{"compound": "C2H8N8O6", "space_group": "No. 2", "method": "r2SCAN+rVV10", "volume of the unit cell (Z = 2) [Å³]": 412.3}
{"compound": "YOI", "space_group": "No. 166", "method": "r2SCAN+D3(BJ)", "volume of the unit cell (hexagonal axes, Z = 6) [Å³]": 422.9}
{"compound": "TaW4Mo4", "space_group": "No. 139", "method": "HISS", "volume of the unit cell (Z = 2) [Å³]": 283.6, "volume per atom [Å³]": 15.76}
{"compound": "PdTi11O24", "space_group": "No. 3", "method": "r2SCAN+U", "volume of the unit cell (Z = 1) [Å³]": 370.4, "volume per atom [Å³]": 10.29}
{"compound": "B2 ZrRu", "space_group": "No. 221", "method": "PET-OMat-S (machine-learned potential)", "volume of the unit cell [Å³]": 34.99, "number of atoms in the cell": 2}
{"compound": "ordered Sn0.5Si0.125Ge0.375", "space_group": "No. 156", "method": "GFN1-xTB (tight binding)", "volume of the unit cell [Å³]": 224.7, "number of atoms in the cell": 8}
{"compound": "Al6Te2Se3S", "space_group": "No. 156", "method": "r2SCAN+D3(BJ)", "volume of the unit cell (Z = 1) [Å³]": 315.6}
{"compound": "HgGaSeTe", "space_group": "No. 5", "method": "DFT (PBE)", "volume of the unit cell (Z = 4) [Å³]": 625.8}